We ran r2SCAN+rVV10 on monoclinic PdSiTe3 (space group #12) and found that its shear modulus is 12.9 GPa, its modulus of elasticity is 32.7 GPa, its negative ratio of transverse to axial strain is 0.26, its theoretical density is 5.77 g/cm^3, its B is 19.7 GPa and its elastic anisotropy index Aᵁ is 3.0.